DFT results

DFT-r2SCAN predicts that SrPtAs [P-6m2] has a formation energy of -1.16 eV per atom.
r2SCAN+rVV10 predicts that La3CuSnSe7 [P6_3] has a formation energy of -1.65 eV per atom.
SCAN predicts that Sr2SeH2 [I4/mmm] has a formation energy of -1.29 eV per atom.
HSE06+D3 predicts that Cs4AgAlGe2Se8 [C2] has a formation energy of -0.94 eV per atom.
DFT-PBEsol predicts that Cr2TaNbC4 [Imma] (ordering with Imma symmetry, 62% of pairs unlike) (remark: not the ground state) has a formation energy of -0.20 eV per atom.
MACE-MPA-0 (a learned potential that was trained on PBE), at its own relaxed structure and not DFT's predicts that C40 niobium disilicide has a formation energy of -0.57 eV per atom. When it is measured, the formation enthalpy is -138 kJ/mol, or -0.477 eV/atom (298 K).
DFT-PBEsol predicts that SrAl2S4 (strontium thioaluminate) [I422] has a formation energy of -1.46 eV per atom.
r2SCAN+rVV10 predicts that Fr3BeCl5 [I4/mcm] has a formation energy of -2.17 eV per atom.
DFT-r2SCAN predicts that Hf6Al7 [R-3m] has a formation energy of -0.49 eV per atom.
DFT-HSE06 predicts that double perovskite tricalcium tungstate has a formation energy of -2.85 eV per atom. In the lab, Ca3WO6 (P21/c) shows a formation enthalpy of -2930.5 kJ/mol (298 K).
DFT-r2SCAN predicts that MgOs2O6 [C2/m] has a formation energy of -1.53 eV per atom.
PET-OMat-S (machine-learned potential) predicts that CaNi2Al [R-3m] has a formation energy of -0.39 eV per atom.